First-principles data

Compound  Functional  Remark  Result
P6_3mc MoN(10-10) grown on I4mm BaSrTi2O6(110) [perovskite (100)]  r²SCAN+rVV10  this method failed a lab check: work of separation  work of separation 2.20 J m-2
Fd-3m MgCu2(100) on P42/mnm MnF2(100)  r²SCAN+rVV10  this method failed a lab check: work of separation  work of separation 1.30 J m-2
Fm-3m Pt(111) on Pm-3m LiTl(100), fit 4  r²SCAN+rVV10  -  work of separation 2.87 J m-2; minimum distance across the interface d_min 2.69 angstrom; contact potential difference (CPD) 1.93 eV
Fm-3m MgS(100) on Cmce LaOS(110)  r²SCAN+rVV10  -  work of separation 0.56 J m-2; minimum distance across the interface d_min 2.52 angstrom; interface dipole barrier 0.72 eV
Im-3m Li(110) on C2/m CuAl(001), fit 4  r²SCAN+rVV10  -  work of separation 2.06 J m-2; minimum distance across the interface d_min 2.38 angstrom; contact potential difference (CPD) -1.25 eV
P2_1/m HfSe3(001) grown on Fd-3m Ca2Ta2O7(110)  r²SCAN+rVV10  -  work of separation 0.309 J m-2; minimum distance across the interface d_min 2.92 angstrom; interface dipole barrier -0.359 eV
Fd-3m TiW(111) [bcc (111)] grown on R3m InGaZnO4(11-20)  r²SCAN+rVV10  this method failed a lab check: work of separation  work of separation 3.42 J m-2
C2/c ZnSiO3(110) grown on Fm-3m ZrO2(111)  r²SCAN+rVV10  -  work of separation 1.31 J m-2; minimum distance across the interface d_min 1.90 angstrom; interface dipole barrier 0.39 eV
Fm-3m NiSi2(110) grown on Fd-3m La2Hf2O7(110)  r²SCAN+rVV10  this method failed a lab check: work of separation  work of separation 0.90 J m-2
P-3m1 PtSe2(0001) on P21/c ZrO2(110)  r²SCAN+rVV10  this method failed a lab check: work of separation  work of separation 0.46 J m-2
Fm-3m Cu(111) grown on P6_3/mcm Hf5Si3(0001)  r²SCAN+rVV10  -  work of separation 3.52 J m-2; minimum distance across the interface d_min 2.29 angstrom; contact potential difference (CPD) 1.62 eV
P4/mbm V3B2(110) grown on C2/m CuAl(001)  r²SCAN+rVV10  -  work of separation 4.10 J m-2; minimum distance across the interface d_min 2.45 angstrom; contact potential difference (CPD) 0.48 eV